| Formula | Space group | Case | Method | Remark | Result | lab value |
|---|---|---|---|---|---|---|
| BaHSbSn | R3m, No. 160 | - | HSE06 | - | calculated direct band gap 0.90 eV; density 5.60 g/cm^3 | - |
| cuprite Cu<sub>2</sub>O | - | -1.5% biaxial strain parallel to (001), zero out-of-plane strain | PBEsol | - | ⟨d<sub>NN</sub>⟩ 1.814 angstrom; shortest bond length from O to its first coordination sphere 1.814 angstrom; longest O bond length in the first coordination shell 1.814 angstrom | - |
| CoO<sub>4</sub>Sr<sub>3</sub> | C2/c, No. 15 | - | r2SCAN+U | - | volume 15.7 Å³/atom | - |
| AcNi<sub>2</sub>Sn<sub>2</sub> | C2/m, No. 12 | - | r2SCAN | - | density 8.89 g/cm^3; signed distance to the hull of all other phases (positive above) 6 meV atom⁻¹; crystal binding energy relative to isolated atoms 4.40 eV/atom; density of states at the Fermi level 0.76 per eV per atom | - |
| HfSSe | P2/m, No. 10 | +1% [001] uniaxial strain, lateral dimensions fixed | PET-OMat-S+D3(BJ) (machine-learned potential) | - | lowest zone-center optical phonon frequency (negative if imaginary) 60.27 cm⁻¹ | - |
| Mg2Si | Fm-3m | +1.6% uniaxial strain along [111] | PBE | - | strain energy 1.754 meV atom⁻¹; uniaxial tensile stress (negative in compression) 1.597 GPa | - |
| Ge with 50% Si, doped with 10^17.1 cm⁻³ B, grown at 900 °C with 10^−4 bar of hydrogen | - | - | VASP (PBEsol with hybrid band edges) | - | common logarithm of the number of holes per cubic centimeter 17.08; acceptor binding energy 0.0172 eV; chemical-potential supersaturation -0.638 eV | - |
| Co<sub>4</sub>MgY<sub>2</sub>Zn | Pmm2, No. 25 | - | r2SCAN | - | density 6.06 g/cm^3; crystal binding energy relative to isolated atoms 3.95 eV/atom; density of states at the Fermi level 0.47 per eV per atom | - |
| Al<sub>2</sub>Ba<sub>3</sub>Ge<sub>3</sub> | P-62m, No. 189 | - | r2SCAN | - | density 4.55 g/cm^3; signed distance to the hull of all other phases (positive above) 37 meV atom⁻¹; crystal binding energy relative to isolated atoms 3.69 eV/atom; density of states at the Fermi level 0.40 per eV per atom | - |
| BN | F-43m, No. 216 | - | PBEsol | - | electron band mass 0.38 m₀ | - |
| O<sub>6</sub>OsPb<sub>2</sub>Zn | C2/m, No. 12 | - | r2SCAN | - | density 10.11 g/cm^3; signed distance to the hull of all other phases (positive above) 35 meV atom⁻¹; crystal binding energy relative to isolated atoms 4.49 eV/atom; density of states at the Fermi level 0.25 per eV per atom | - |
| Nb2Sb3S4F | P-6m2 | - | vdW-DF-cx | - | volume 20.5 Å³/atom | - |
| ordered Mg<sub>0.75</sub>Zn<sub>0.25</sub>O | P4/mmm, No. 123 | - | HSE06 | - | calculated electronic band gap 4.46 eV | - |
| Ba3CrN3 | P63/m | - | r2SCAN+rVV10 | - | density 5.27 g/cm^3; signed distance to the hull of all other phases (positive above) -41 meV atom⁻¹; crystal binding energy relative to isolated atoms 4.54 eV/atom | - |
| ordered Sn<sub>0.5</sub>Ge<sub>0.5</sub>Se<sub>2</sub> | C2/m, No. 12 | two-dimensional (2D) nanosheet, number of layers: 2 | PBE+D3(BJ) | - | cleavage energy E<sub>cl</sub> 0.39 J m⁻² | - |
| Mg3PbSe4 | Pm-3m | - | LDA | - | polycrystalline P-wave velocity 4.534 km s⁻¹; transverse elastic wave velocity in the polycrystal 2.608 km s⁻¹; θ<sub>D</sub>^el 307.0 K | - |
| F<sub>6</sub>HgNa<sub>2</sub> | Fm-3m, No. 225 | - | r2SCAN | - | calculated direct band gap 0.91 eV | - |
| Al<sub>2</sub>CuTi | P-6m2, No. 187 | - | PBEsol | - | lowest zone-center optical phonon frequency (negative if imaginary) 125.6 cm⁻¹; phonon contribution to the c-axis resistivity at 300 K 95.34 μΩ cm; electron mean free path at 300 K 9.075 nm | - |
| AsAuCa | P6<sub>3</sub>/mmc, No. 194 | - | r2SCAN+rVV10 | - | density 7.86 g/cm^3; signed distance to the hull of all other phases (positive above) -119 meV atom⁻¹; crystal binding energy relative to isolated atoms 4.01 eV/atom; density of states at the Fermi level 0.029 per eV per atom | - |
| LaN<sub>2</sub>OTa | Cc, No. 9 | - | r2SCAN | - | density 9.09 g/cm^3; crystal binding energy relative to isolated atoms 7.11 eV/atom | - |
| Hg<sub>2</sub>LaZn<sub>2</sub> | I4/mmm, No. 139 | - | PBEsol | - | min. optical phonon freq. (Γ point) 52 cm⁻¹; highest Γ-point phonon frequency without LO–TO splitting 229 cm⁻¹; La vibrational wavenumber (in phase with its own images) 79 cm⁻¹ | - |
| Ge5Si2C3 | R3m | - | GFN1-xTB (tight binding) | - | DOS within ~0.2 eV of E<sub>F</sub> 0.124 states/eV per atom | - |
| Cl<sub>2</sub>HgO<sub>2</sub>Pb<sub>2</sub>(001) surface | C2/m, No. 12 | - | optB86b-vdW | - | γ<sub>surf</sub> 0.25 J m⁻² | - |
| As<sub>2</sub>Cd | I4<sub>1</sub>22, No. 98 | - | r2SCAN+rVV10 | without LO-TO splitting | highest optical phonon frequency at Γ 258 cm⁻¹ | - |
| Cr2SiO4 | Fddd | - | r2SCAN+U | - | density 4.23 g/cm^3 | - |
| CsAuICl2 | I4/mmm | - | HSE06 | - | total magnetic moment per atom 0.00 μ_B/atom | - |
| B<sub>8</sub>N<sub>5</sub>P<sub>3</sub> | Cm, No. 8 | - | PBE+D3(BJ) | - | directionally averaged hole effective mass (harmonic mean) 0.332 m₀ | - |
| strontiofluorite (F<sub>2</sub>Sr) | - | - | r2SCAN0 | - | calculated electronic band gap 10.22 eV | - |
| I<sub>6</sub>O<sub>4</sub>Ra<sub>7</sub> | C2/m, No. 12 | - | r2SCAN+rVV10 | - | O-p weight at the VB edge 81 % | - |
| silicon alloyed with 8% germanium and grown at 800 °C with 10^20.11 gallium atoms per cubic centimeter | - | - | Our DFT code (r2SCAN) | an upper limit | log₁₀ of the concentration of compensating charges in cm⁻³ 12 | - |
| CdI2-type HfSe<sub>2</sub> | - | - | rev-vdW-DF2 | - | electron band mass 0.42 m₀ | - |
| α-YSF | P4/nmm | - | r2SCAN+rVV10 | - | density 4.83 g/cm^3; signed distance to the hull of all other phases (positive above) -36 meV atom⁻¹; crystal binding energy relative to isolated atoms 6.17 eV/atom | density = 4.79 g/cm³ (tetragonal PbFCl type, X-ray density) |